DFT results

Formula	Symmetry	Theory	Result
ordered Sn₁.₅Si₀.₅C	P3m1, trigonal	rVV10	unit cell volume 118.5 Å³; number of atoms in the cell 6
wurtzite ZnTe	P63mc	WC	unit cell volume (Z = 2) 111.7 Å³
intermetallic Hf₂ZrCu	P4/mmm, tetragonal	rSCAN	unit cell volume (Z = 1) 78.17 Å³
lanthanum iron antimonide LaFe₄Sb₁₂	Im3̄, cubic	revPBE+D3	unit cell volume 732.0 Å³; number of atoms in the cell 34
H₄SnNI₃	R3, rhombohedral	MACE-MPA-0 (machine-learned potential)	unit cell volume (hexagonal axes) 766.7 Å³; number of formula units Z 3; volume per atom 28.40 Å³
cesium magnesium antimonide CsMgSb	P4/nmm, tetragonal	mBEEF	unit cell volume 224.2 Å³; number of atoms in the cell 6
LaZnInTe3	P21/m	r²SCAN+rVV10	unit-cell volume 415.6 Å³; number of formula units Z 2
barium magnesium tantalum oxide Ba₃MgTa₂O₉	P3̄m1, trigonal	HSE	volume of the conventional unit cell 204.6 Å³; number of formula units Z 1
titanium niobium vanadium oxide Ti₂NbVO₈	C2/m, monoclinic	CHGNet 0.3.0 (machine-learned potential)	unit-cell volume (Z = 2) 267.7 Å³
intermetallic Ag₂Al	C2/c, monoclinic	SevenNet-l3i5 (machine-learned potential)	cell volume V 205.1 Å³; number of formula units Z 4
In₂Ga₂Se₃Te	P3m1, trigonal	PBE+D3(BJ)	volume of the unit cell 225.5 Å³; number of formula units Z 1
intermetallic VMnFe₂	Fm3̄m, cubic	r²SCAN	volume of the unit cell 197.1 Å³; number of atoms in the cell 16
ScSeCl	Pmmn	PET-MAD-S 1.6+D3(BJ) (machine-learned potential)	unit-cell volume 148.5 Å³; number of formula units Z 2
calcium copper germanide CaCu₂Ge₂	I4/mmm, tetragonal	SevenNet-l3i5 (machine-learned potential)	unit cell volume (Z = 2) 176.7 Å³
Ti4ZnInP2	P-6m2	rVV10+U	unit cell volume 145.8 Å³; number of atoms in the cell 8
zinc gallium selenide ZnGaSe₂	Pm, monoclinic	r²SCAN+rVV10	cell volume V 377.9 Å³; number of atoms in the cell 16; volume per atom 23.62 Å³